Calculated properties

1. CeIr2P2 (space group P4/nmm): DFT-r2SCAN energy above hull 11 meV/atom, cohesive energy 6.14 eV/atom, states at Fermi level 0.52 per eV per atom, unenhanced Sommerfeld coefficient 6.10 mJ/(mol K²), density 11.78 g/cm³, formation energy with spin-orbit coupling -1.134 eV/atom
2. orthorhombic Sc$_5$Au$_6$Al (space group Immm, #71): DFT-r2SCAN energy above hull 49 meV/atom, cohesive energy 4.49 eV/atom, states at Fermi level 0.52 per eV per atom, unenhanced Sommerfeld coefficient 14.9 mJ/(mol K²), density 10.59 g/cm³, formation energy with spin-orbit coupling -0.837 eV/atom
3. orthorhombic TaCoAu (space group Cmcm, #63): DFT-r2SCAN energy above hull 71 meV/atom, cohesive energy 5.44 eV/atom, states at Fermi level 0.37 per eV per atom, unenhanced Sommerfeld coefficient 2.64 mJ/(mol K²), density 15.86 g/cm³, formation energy with spin-orbit coupling -0.082 eV/atom
4. tetragonal Ti$_{12}$CoAl$_3$ (space group P4/mmm, #123): DFT-r2SCAN energy above hull 88 meV/atom, cohesive energy 4.67 eV/atom, states at Fermi level 1.02 per eV per atom, unenhanced Sommerfeld coefficient 38.4 mJ/(mol K²), density 4.57 g/cm³
5. monoclinic Zr$_4$CoBi (space group P2$_1$/m, #11): DFT-r2SCAN energy above hull 80 meV/atom, cohesive energy 5.23 eV/atom, states at Fermi level 0.81 per eV per atom, unenhanced Sommerfeld coefficient 11.46 mJ/(mol K²), density 7.90 g/cm³, formation energy with spin-orbit coupling -0.255 eV/atom
6. monoclinic Ba$_5$In$_4$ (space group C2/m, #12): DFT-r2SCAN energy above hull 32 meV/atom, cohesive energy 2.70 eV/atom, states at Fermi level 0.73 per eV per atom, unenhanced Sommerfeld coefficient 15.39 mJ/(mol K²), density 5.09 g/cm³
7. TaMoIrPt (space group Pmmm): DFT-r2SCAN energy above hull 25 meV/atom, cohesive energy 7.15 eV/atom, states at Fermi level 0.44 per eV per atom, unenhanced Sommerfeld coefficient 4.16 mJ/(mol K²), density 17.9 g/cm³, formation energy with spin-orbit coupling -0.556 eV/atom
8. monoclinic Ce$_4$ReBr$_5$ (space group C2/m, #12): r2SCAN+U energy above hull 0.0 meV/atom, states at Fermi level 0.34 per eV per atom, unenhanced Sommerfeld coefficient 8.1 mJ/(mol K²), density 5.48 g/cm³, states at Fermi level with spin-orbit coupling 0.39 per eV per atom
9. tetragonal TaNbCrFe (space group P4mm, #99): DFT-r2SCAN energy above hull 95 meV/atom, cohesive energy 5.59 eV/atom, states at Fermi level 0.67 per eV per atom, unenhanced Sommerfeld coefficient 6.28 mJ/(mol K²), density 10.88 g/cm³, formation energy with spin-orbit coupling 0.042 eV/atom
10. tetragonal LaIn$_2$Ge (space group P4/mmm, #123): DFT-r2SCAN energy above hull 51 meV/atom, cohesive energy 3.69 eV/atom, states at Fermi level 0.43 per eV per atom, unenhanced Sommerfeld coefficient 4.00 mJ/(mol K²), density 7.23 g/cm³
11. hexagonal TaNbInC (space group P$\bar{6}$m2, #187): DFT-r2SCAN energy above hull 27 meV/atom, cohesive energy 6.60 eV/atom, states at Fermi level 0.40 per eV per atom, unenhanced Sommerfeld coefficient 3.80 mJ/(mol K²), density 10.62 g/cm³, formation energy with spin-orbit coupling -0.500 eV/atom
12. monoclinic Ti$_3$Ni$_3$PdAs$_4$ (space group Pm, #6): DFT-r2SCAN energy above hull 9 meV/atom, cohesive energy 4.71 eV/atom, states at Fermi level 0.17 per eV per atom, unenhanced Sommerfeld coefficient 4.4 mJ/(mol K²), density 7.25 g/cm³